First-principles data

We ran PBEsol+DMFT on HfPdBi intermetallic [P-62m] and found that its γ is 5.535 mJ/(mol K²). We ran PBEsol+DMFT on HfTi3MoS10 (hafnium titanium molybdenum sulfide) [P3m1] (keeping the HfTi3MoSe10 lattice) and found that its γ is 8.16 mJ/(mol K²). We ran PBEsol+DMFT on SrMo2SiGeC [P4mm] and found that its γ is 8.736 mJ/(mol K²). When W5Co intermetallic [Cmmm] is calculated with PBEsol+DMFT, the γ is 40.776 mJ/(mol K²). We ran PBEsol+DMFT on ZrTiGe (zirconium titanium germanide) [P-62m] and found that its γ is 4.716 mJ/(mol K²). We ran PBEsol+DMFT on NiCoS2 [P-4m2] and found that its γ is 15.904 mJ/(mol K²). When LuCo3B2 (lutetium cobalt boride) [P6/mmm] is calculated with PBEsol+DMFT, the γ is 8.532 mJ/(mol K²). Experiment gives it a Sommerfeld coefficient of 12.42 mJ/(mol K²) (specific heat). We ran PBEsol+DMFT on Pt2Ni2CuRu3 intermetallic [Fmmm] (+2% equibiaxial strain in (001)) and found that its γ is 46.424 mJ/(mol K²). We ran PBEsol+DMFT on NbCoNiAl intermetallic [F-43m] ((001) in-plane biaxial strain of -1.5%, no out-of-plane cell relaxation) and found that its γ is 16.608 mJ/(mol K²). When Co2B3 (cobalt boride) [P63/mmc] (keeping the Ru2B3 lattice) is calculated with PBEsol+DMFT, the γ is 12.420 mJ/(mol K²). We ran PBEsol+DMFT on the (100) surface of Ti2In5 intermetallic [P4/mbm] (5.0 Å thick film) and found that its γ is 46.067 mJ/(mol K²). We ran PBEsol+DMFT on ScRhNi2 [P4/mmm] and found that its γ is 24.416 mJ/(mol K²). We ran PBEsol+DMFT on NiPtCuAl intermetallic [Pmmm] and found that its γ is 2.888 mJ/(mol K²). When PdNi4 intermetallic [I4/m] is calculated with PBEsol+DMFT, the γ is 123.20 mJ/(mol K²). When VNiC (vanadium nickel carbide) [P-62m] (keeping the TiNiC lattice) is calculated with PBEsol+DMFT, the γ is 11.022 mJ/(mol K²). We ran PBEsol+DMFT on BeFe2Si (beryllium iron silicide) [P4/mmm] and found that its γ is 15.760 mJ/(mol K²).